DFT results

At the r2SCAN+rVV10 level, Fe4S3 (Pmma) shows a conventional cell volume (Z = 10) of 1183 Å³ and a volume per atom of 16.90 Å³. According to LDA, Co₂FeSi (Fm3̄m) has a conventional cell volume of 165.0 Å³ and a number of formula units Z of 4. At the PET-OMAD-S (machine-learned potential) level, NbSiC₂ (P3m1) shows a volume of the unit cell (12 atoms) of 146.3 Å³. At the PBE level, NbWC2 (P4/mmm) shows a volume of the unit cell (Z = 1) of 43.21 Å³. At the r²SCAN level, Al₂AgAu₂Ca (P3̄m1) shows a volume of the conventional unit cell of 118.5 Å³, a number of formula units Z of 1 and a volume per atom of 19.75 Å³. At the r²SCAN level, CuSbTe₂ (R3̄m) shows a conventional cell volume (hexagonal axes) of 307.5 Å³, a number of formula units Z of 3 and a volume per atom of 25.63 Å³. According to PBEsol, PtMnSrAs₂ (F222) has a volume of the conventional unit cell of 395.5 Å³ and a number of atoms in the cell of 20. According to r²SCAN, AlSi₂C₄P (I4̄2m) has a unit cell volume (Z = 2) of 166.6 Å³. According to MACE-MPA-0 (machine-learned potential), FeRuZrGe (F4̄3m) has a cell volume V (16 atoms) of 236.4 Å³. According to r2SCAN+D3(BJ), SnHfTe₂S₂ (P2/m) has a volume of the conventional unit cell (6 atoms) of 167.7 Å³ and a volume per atom of 27.95 Å³. According to r²SCAN, NiFe₂B₂ (Cmmm) has a cell volume of 87.20 Å³, a number of formula units Z of 2 and a volume per atom of 8.720 Å³. At the r²SCAN level, RbAgCuVTe4 (Ama2) shows a unit-cell volume of 1046 Å³ and a number of formula units Z of 4. According to r²SCAN, CuZnCa₄O₆ (C2/m) has a unit cell volume of 302.7 Å³, a number of atoms in the cell of 24 and a volume per atom of 12.61 Å³. At the SevenNet-l3i5 (machine-learned potential) level, VTaO4 (I-4m2) shows a volume of the conventional unit cell of 153.3 Å³ and a number of formula units Z of 2. According to MACE-MPA-0 (machine-learned potential), PdV₈ (I4/mmm) has a cell volume V of 242.9 Å³ and a number of atoms in the cell of 18. At the MACE-MPA-0 (machine-learned potential) level, C36 TaCo2 (P63/mmc) shows a volume of the unit cell of 306.1 Å³ and a number of atoms in the cell of 24.